First-principles data

* tetragonal Zr4RuCu3 in P4/mmm, #123: DFT (r2SCAN) orbital-resolved DOS at EF for Zr 4d (eV⁻¹ per Zr atom) 1.35, orbital-resolved DOS at EF for Ru 4d (eV⁻¹ per Ru atom) 0.33, orbital-resolved DOS at EF for Cu 3d (eV⁻¹ per Cu atom) 0.24
* trigonal Sc2Pd3In in P-3m1, #164: DFT (r2SCAN) orbital-resolved DOS at EF for Sc 3d (eV⁻¹ per Sc atom) 0.68, orbital-resolved DOS at EF for Pd 4d (eV⁻¹ per Pd atom) 0.23, orbital-resolved DOS at EF for In 5s (eV⁻¹ per In atom) 0.050, orbital-resolved DOS at EF for In 5p (eV⁻¹ per In atom) 0.59
* trigonal IrCuSn2 in P-3m1, #164: DFT (r2SCAN) orbital-resolved DOS at EF for Ir 5d (eV⁻¹ per Ir atom) 0.48, orbital-resolved DOS at EF for Cu 3d (eV⁻¹ per Cu atom) 0.13, orbital-resolved DOS at EF for Sn 5s (eV⁻¹ per Sn atom) 0.055, orbital-resolved DOS at EF for Sn 5p (eV⁻¹ per Sn atom) 0.43
* orthorhombic Cu3Zn5 in Cmmm, #65: DFT (r2SCAN) orbital-resolved DOS at EF for Cu 3d (eV⁻¹ per Cu atom) 0.056, orbital-resolved DOS at EF for Zn 3d (eV⁻¹ per Zn atom) 0.005
* orthorhombic EuBi2 in Cmcm, #63: r2SCAN+rVV10 orbital-resolved DOS at EF for Eu 5d (eV⁻¹ per Eu atom) 0.23, orbital-resolved DOS at EF for Eu 4f (eV⁻¹ per Eu atom) 0.52, orbital-resolved DOS at EF for Bi 6s (eV⁻¹ per Bi atom) 0.022, orbital-resolved DOS at EF for Bi 6p (eV⁻¹ per Bi atom) 0.30
* ScZrPtGa in Amm2: DFT (r2SCAN) orbital-resolved DOS at EF for Sc 3d (eV⁻¹ per Sc atom) 0.69, orbital-resolved DOS at EF for Zr 4d (eV⁻¹ per Zr atom) 1.03, orbital-resolved DOS at EF for Pt 5d (eV⁻¹ per Pt atom) 0.18, orbital-resolved DOS at EF for Ga 4s (eV⁻¹ per Ga atom) 0.010, orbital-resolved DOS at EF for Ga 4p (eV⁻¹ per Ga atom) 0.42
* tetragonal UCu4Al8 in I4/mmm, #139: DFT (r2SCAN) orbital-resolved DOS at EF for U 6d (eV⁻¹ per U atom) 0.49, orbital-resolved DOS at EF for U 5f (eV⁻¹ per U atom) 0.68, orbital-resolved DOS at EF for Cu 3d (eV⁻¹ per Cu atom) 0.062, orbital-resolved DOS at EF for Al 3p (eV⁻¹ per Al atom) 0.16
* monoclinic Ca2MgTcO6 in P21/c, #14: DFT (r2SCAN) orbital-resolved DOS at EF for Ca 3d (eV⁻¹ per Ca atom) 0.023, orbital-resolved DOS at EF for Tc 4d (eV⁻¹ per Tc atom) 0.86, orbital-resolved DOS at EF for O 2p (eV⁻¹ per O atom) 0.11
* tetragonal BaZn2GeSi in I4mm, #107: DFT (r2SCAN) orbital-resolved DOS at EF for Ba 5d (eV⁻¹ per Ba atom) 0.14, orbital-resolved DOS at EF for Zn 3d (eV⁻¹ per Zn atom) 0.007, orbital-resolved DOS at EF for Ge 4s (eV⁻¹ per Ge atom) 0.013, orbital-resolved DOS at EF for Ge 4p (eV⁻¹ per Ge atom) 0.21, orbital-resolved DOS at EF for Si 3p (eV⁻¹ per Si atom) 0.20
* monoclinic NaPu5Cl12 in C2/m, #12: r2SCAN+rVV10 orbital-resolved DOS at EF for Pu 6d (eV⁻¹ per Pu atom) 0.045, orbital-resolved DOS at EF for Pu 5f (eV⁻¹ per Pu atom) 2.44, orbital-resolved DOS at EF for Cl 3p (eV⁻¹ per Cl atom) 0.020
* tetragonal MgZrAl2 in P4/mmm, #123: DFT (r2SCAN) orbital-resolved DOS at EF for Zr 4d (eV⁻¹ per Zr atom) 0.65, orbital-resolved DOS at EF for Al 3p (eV⁻¹ per Al atom) 0.14
* tetragonal Hf5NiRu4 in P4/mmm, #123: DFT (r2SCAN) orbital-resolved DOS at EF for Hf 5d (eV⁻¹ per Hf atom) 0.29, orbital-resolved DOS at EF for Ni 3d (eV⁻¹ per Ni atom) 0.34, orbital-resolved DOS at EF for Ru 4d (eV⁻¹ per Ru atom) 0.15
* orthorhombic LiPb2Br6 in Pnnm, #58: r2SCAN+rVV10 orbital-resolved DOS at EF for Pb 6s (eV⁻¹ per Pb atom) 0.63, orbital-resolved DOS at EF for Pb 6p (eV⁻¹ per Pb atom) 0.033, orbital-resolved DOS at EF for Br 4p (eV⁻¹ per Br atom) 0.78
* Hf2V3Fe in P63/mmc: DFT (r2SCAN) orbital-resolved DOS at EF for Hf 5d (eV⁻¹ per Hf atom) 0.48, orbital-resolved DOS at EF for V 3d (eV⁻¹ per V atom) 0.90, orbital-resolved DOS at EF for Fe 3d (eV⁻¹ per Fe atom) 0.26
* tetragonal Ba2Pd3CuGa4 in P-4m2, #115: DFT (r2SCAN) orbital-resolved DOS at EF for Ba 5d (eV⁻¹ per Ba atom) 0.51, orbital-resolved DOS at EF for Pd 4d (eV⁻¹ per Pd atom) 0.21, orbital-resolved DOS at EF for Cu 3d (eV⁻¹ per Cu atom) 0.10, orbital-resolved DOS at EF for Ga 4s (eV⁻¹ per Ga atom) 0.058, orbital-resolved DOS at EF for Ga 4p (eV⁻¹ per Ga atom) 0.65
* tetragonal Sc4TiGa5 in P4/mmm, #123: DFT (r2SCAN) orbital-resolved DOS at EF for Sc 3d (eV⁻¹ per Sc atom) 0.48, orbital-resolved DOS at EF for Ti 3d (eV⁻¹ per Ti atom) 0.61, orbital-resolved DOS at EF for Ga 4s (eV⁻¹ per Ga atom) 0.036, orbital-resolved DOS at EF for Ga 4p (eV⁻¹ per Ga atom) 0.11
* La2Ir2Cu in C2/c: DFT (r2SCAN) orbital-resolved DOS at EF for La 5d (eV⁻¹ per La atom) 0.62, orbital-resolved DOS at EF for La 4f (eV⁻¹ per La atom) 0.057, orbital-resolved DOS at EF for Ir 5d (eV⁻¹ per Ir atom) 0.35, orbital-resolved DOS at EF for Cu 3d (eV⁻¹ per Cu atom) 0.14
* tetragonal Pd3Au12In in P4/mmm, #123: DFT (r2SCAN) orbital-resolved DOS at EF for Pd 4d (eV⁻¹ per Pd atom) 0.21, orbital-resolved DOS at EF for Au 5d (eV⁻¹ per Au atom) 0.094, orbital-resolved DOS at EF for In 5s (eV⁻¹ per In atom) 0.12, orbital-resolved DOS at EF for In 5p (eV⁻¹ per In atom) 0.38
* tetragonal RhCu2Au in P4/mmm, #123: DFT (r2SCAN) orbital-resolved DOS at EF for Rh 4d (eV⁻¹ per Rh atom) 1.93, orbital-resolved DOS at EF for Cu 3d (eV⁻¹ per Cu atom) 0.38, orbital-resolved DOS at EF for Au 5d (eV⁻¹ per Au atom) 0.086
* orthorhombic LaRhAl in Pnma, #62: DFT (r2SCAN) orbital-resolved DOS at EF for La 5d (eV⁻¹ per La atom) 0.56, orbital-resolved DOS at EF for La 4f (eV⁻¹ per La atom) 0.077, orbital-resolved DOS at EF for Rh 4d (eV⁻¹ per Rh atom) 0.33, orbital-resolved DOS at EF for Al 3p (eV⁻¹ per Al atom) 0.44
* NdPtIn in P-62m: DFT (r2SCAN) orbital-resolved DOS at EF for Nd 5d (eV⁻¹ per Nd atom) 1.04, orbital-resolved DOS at EF for Pt 5d (eV⁻¹ per Pt atom) 0.26, orbital-resolved DOS at EF for In 5s (eV⁻¹ per In atom) 0.037, orbital-resolved DOS at EF for In 5p (eV⁻¹ per In atom) 0.89
* monoclinic La2NiFeO6 in C2/m, #12: r2SCAN+U orbital-resolved DOS at EF for La 5d (eV⁻¹ per La atom) 0.006, orbital-resolved DOS at EF for La 4f (eV⁻¹ per La atom) 0.005, orbital-resolved DOS at EF for Ni 3d (eV⁻¹ per Ni atom) 0.16, orbital-resolved DOS at EF for Fe 3d (eV⁻¹ per Fe atom) 0.14, orbital-resolved DOS at EF for O 2p (eV⁻¹ per O atom) 0.13
* Y2Ru3Si5 in Ibam: DFT (r2SCAN) orbital-resolved DOS at EF for Y 4d (eV⁻¹ per Y atom) 0.15, orbital-resolved DOS at EF for Ru 4d (eV⁻¹ per Ru atom) 0.21, orbital-resolved DOS at EF for Si 3p (eV⁻¹ per Si atom) 0.091
* orthorhombic Pr4C2Cl5 in Immm, #71: DFT (r2SCAN) orbital-resolved DOS at EF for Pr 5d (eV⁻¹ per Pr atom) 0.41, orbital-resolved DOS at EF for C 2p (eV⁻¹ per C atom) 0.052, orbital-resolved DOS at EF for Cl 3p (eV⁻¹ per Cl atom) 0.029
* hexagonal YbCu5 in P6/mmm: DFT (r2SCAN) orbital-resolved DOS at EF for Yb 5d (eV⁻¹ per Yb atom) 0.89, orbital-resolved DOS at EF for Yb 4f (eV⁻¹ per Yb atom) 1.11, orbital-resolved DOS at EF for Cu 3d (eV⁻¹ per Cu atom) 0.12
* rhombohedral Mg2In2Ga15 in R-3m, #166: DFT (r2SCAN) orbital-resolved DOS at EF for In 5s (eV⁻¹ per In atom) 0.14, orbital-resolved DOS at EF for In 5p (eV⁻¹ per In atom) 0.31, orbital-resolved DOS at EF for Ga 4s (eV⁻¹ per Ga atom) 0.086, orbital-resolved DOS at EF for Ga 4p (eV⁻¹ per Ga atom) 0.33
* orthorhombic Pd5PtZn6 in Immm, #71: DFT (r2SCAN) orbital-resolved DOS at EF for Pd 4d (eV⁻¹ per Pd atom) 0.19, orbital-resolved DOS at EF for Pt 5d (eV⁻¹ per Pt atom) 0.22, orbital-resolved DOS at EF for Zn 3d (eV⁻¹ per Zn atom) 0.007
* orthorhombic FeNi4Ir in Cmmm, #65: DFT (r2SCAN) orbital-resolved DOS at EF for Fe 3d (eV⁻¹ per Fe atom) 0.25, orbital-resolved DOS at EF for Ni 3d (eV⁻¹ per Ni atom) 0.58, orbital-resolved DOS at EF for Ir 5d (eV⁻¹ per Ir atom) 0.44
* Y6AsTe2Se3 in C2/m: r2SCAN+rVV10 orbital-resolved DOS at EF for Y 4d (eV⁻¹ per Y atom) 0.64, orbital-resolved DOS at EF for As 4s (eV⁻¹ per As atom) 0.005, orbital-resolved DOS at EF for As 4p (eV⁻¹ per As atom) 0.057, orbital-resolved DOS at EF for Te 5s (eV⁻¹ per Te atom) 0.003, orbital-resolved DOS at EF for Te 5p (eV⁻¹ per Te atom) 0.074, orbital-resolved DOS at EF for Se 4p (eV⁻¹ per Se atom) 0.051
* Cu5Ag2 in I4/mmm: DFT (r2SCAN) orbital-resolved DOS at EF for Cu 3d (eV⁻¹ per Cu atom) 0.093, orbital-resolved DOS at EF for Ag 4d (eV⁻¹ per Ag atom) 0.043
* monoclinic ScHfTa2C4 in P2/m, #10: DFT (r2SCAN) orbital-resolved DOS at EF for Sc 3d (eV⁻¹ per Sc atom) 0.15, orbital-resolved DOS at EF for Hf 5d (eV⁻¹ per Hf atom) 0.19, orbital-resolved DOS at EF for Ta 5d (eV⁻¹ per Ta atom) 0.27, orbital-resolved DOS at EF for C 2p (eV⁻¹ per C atom) 0.14
* Sc6Ru5Ga in Immm: DFT (r2SCAN) orbital-resolved DOS at EF for Sc 3d (eV⁻¹ per Sc atom) 0.28, orbital-resolved DOS at EF for Ru 4d (eV⁻¹ per Ru atom) 0.25, orbital-resolved DOS at EF for Ga 4s (eV⁻¹ per Ga atom) 0.032, orbital-resolved DOS at EF for Ga 4p (eV⁻¹ per Ga atom) 0.34